Simulation summary

PbHgMoO5 [C2/c] by r²SCAN => cell volume 536.3 Å³, number of formula units Z 4
BaMg2Sn4 [Immm] by r²SCAN => volume of the conventional unit cell 421.1 Å³, number of atoms in the cell 14
Mg2Sc2Ni [I4/mmm] by GGA-PBEsol => unit cell volume 196.7 Å³, number of formula units Z 2
SrScPt2Ga2 [P-3m1] by GGA-PBEsol => cell volume (Z = 1) 121.0 Å³